Calculated properties

The (0001) surface of HfAl₄C₄ (hafnium aluminum carbide) (space group No. 164) was studied in r2SCAN, where its surface energy γ equals 1.18 J/m^2.